Computed values

crystal  symmetry  system  experiment  functional  result
ScZr2Ni4Ge4  Immm  -  -  r²SCAN  energy above the hull (EAH) 0.0 meV per atom; cohesion energy 5.26 eV per atom; DOS at EF 0.55 per eV per atom; unenhanced Sommerfeld coefficient γ 14.3 mJ/(mol K²); density 7.58 g/cm³
LiCe4S5  I4/m, No. 87  -  -  r²SCAN  energy above the hull (EAH) 19 meV per atom; cohesion energy 5.45 eV per atom; DOS at EF 0.54 per eV per atom; unenhanced Sommerfeld coefficient γ 12.7 mJ/(mol K²); density 5.07 g/cm³
ruthenium diselenide (RuSe2)  C2/m, No. 12  -  RuSe2 (Pa-3): cohesive energy = 4.59 eV per atom (heats of formation); RuSe2 (pyrite, Pa-3): density = 8.25 g/cm³  r²SCAN+rVV10  energy above the hull (EAH) 154 meV per atom; cohesion energy 4.43 eV per atom; DOS at EF 0.04 per eV per atom; unenhanced Sommerfeld coefficient γ 0.30 mJ/(mol K²); density 7.18 g/cm³
Nb2TiMo  Cmm2, No. 35  -  -  PBEsol+DMFT  electronic specific heat coefficient Cel/T 14.936 mJ/(mol K²)
La2NiSiN  P2_1/m, No. 11  -  -  r²SCAN  energy above the hull (EAH) 92 meV per atom; cohesion energy 5.37 eV per atom; DOS at EF 0.52 per eV per atom; unenhanced Sommerfeld coefficient γ 6.10 mJ/(mol K²); density 6.10 g/cm³
HfTi2  P-6m2, No. 187  -  -  PBEsol+DMFT  electronic specific heat coefficient Cel/T 8.676 mJ/(mol K²)
ordered In0.25Ga0.75N  P-43m, No. 215  -  -  r²SCAN  constant-volume heat capacity (Cv, 50 K) 5.0 J/(mol K); constant-volume heat capacity (Cv, 100 K) 14.4 J/(mol K); constant-volume heat capacity (Cv, 200 K) 27.6 J/(mol K); constant-volume heat capacity (Cv, 298 K) 36.2 J/(mol K); constant-volume heat capacity (Cv, 600 K) 45.6 J/(mol K); constant-volume heat capacity (Cv, 1000 K) 48.2 J/(mol K)
aurostibite (gold diantimonide) (AuSb2)  -  -  heat capacity = 18.5 cal/(mol K) (298 K)  r²SCAN  constant-volume heat capacity (Cv, 50 K) 37.8 J/(mol K); constant-volume heat capacity (Cv, 100 K) 60.6 J/(mol K); constant-volume heat capacity (Cv, 200 K) 70.8 J/(mol K); constant-volume heat capacity (Cv, 298 K) 72.9 J/(mol K); constant-volume heat capacity (Cv, 600 K) 74.4 J/(mol K); constant-volume heat capacity (Cv, 1000 K) 74.7 J/(mol K)
MnFeAuAl3  I4/mmm  -  -  PBEsol+DMFT  electronic specific heat coefficient Cel/T 43.902 mJ/(mol K²)
WRu2  I4_1/amd, No. 141  (001) facet, 17.6 Å film  -  PBEsol+DMFT  electronic specific heat coefficient Cel/T 6.423 mJ/(mol K²)
Au2AgSn  Pmmn, No. 59  -  -  r²SCAN  energy above the hull (EAH) 62 meV per atom; cohesion energy 3.29 eV per atom; DOS at EF 0.26 per eV per atom; unenhanced Sommerfeld coefficient γ 2.44 mJ/(mol K²); density 13.53 g/cm³; ΔHf (incl. SOC) -0.033 eV per atom
YNi3Rh2  Cmmm, No. 65  -  -  r²SCAN  energy above the hull (EAH) 37 meV per atom; cohesion energy 5.18 eV per atom; DOS at EF 0.96 per eV per atom; unenhanced Sommerfeld coefficient γ 13.56 mJ/(mol K²); density 8.95 g/cm³